Simulation summary

Within r2SCAN, hexagonal SrHOCl [#186] is found to have a unit-cell volume (8 atoms) of 148.5 Å³. Within r2SCAN, tetragonal ordered Mg0.5Cd0.5SiP2 [#82] is found to have a unit cell volume of 336.7 Å³ and a number of atoms in the cell of 16. cubic NaCdP [#216] was studied in r2SCAN+D3(BJ), where its unit cell volume (Z = 4) equals 253.7 Å³. Within PET-OMat-S (machine-learned potential), hexagonal U2Nb [#191] is found to have a volume of the unit cell of 57.93 Å³ and a number of formula units Z of 1. Within r2SCAN+U, rhombohedral AlMoO3 [#148] is found to have a volume of the unit cell (hexagonal axes) of 304.5 Å³ and a number of formula units Z of 6. Within r2SCAN+rVV10, Sr(H2PO4)2 [P1] is found to have a unit cell volume (Z = 2) of 315.0 Å³. NaVBr6 [F-43m] was studied in r2SCAN, where its volume of the conventional unit cell (32 atoms) equals 1038 Å³. Within PBEsol, hexagonal Sn6SiO8 [#186] is found to have a conventional cell volume (30 atoms) of 538.4 Å³. triclinic Ta2NO7 [#2] was studied in r2SCAN+rVV10, where its conventional cell volume equals 495.2 Å³ and its number of atoms in the cell equals 40. Within PBEsol, cubic SrBaZrVO6 [#216] is found to have a cell volume of 514.9 Å³ and a number of formula units Z of 4. tetragonal LuPb2AsS6 [#123] was studied in PBE, where its unit cell volume equals 253.0 Å³, its number of formula units Z equals 1 and its volume per atom equals 25.30 Å³. Within MS-PBEl, BaSr2BPO3 [P63mc] is found to have a unit cell volume (Z = 2) of 330.3 Å³. Within r2SCAN+D4, rhombohedral Ga3Al2As4Sb [#160] is found to have a unit-cell volume (hexagonal axes) of 711.5 Å³ and a number of formula units Z of 3. trigonal ordered Cd0.5Hg0.5S [#156] was studied in SevenNet-l3i5 (machine-learned potential), where its unit-cell volume (4 atoms) equals 106.8 Å³. Within r2SCAN, CsLaZn3Te5 [R3m] is found to have a unit-cell volume (hexagonal axes, 30 atoms) of 1028 Å³. cubic Ti7SiN8 [#225] was studied in r2SCAN, where its unit cell volume (Z = 4) equals 593.3 Å³ and its volume per atom equals 9.270 Å³.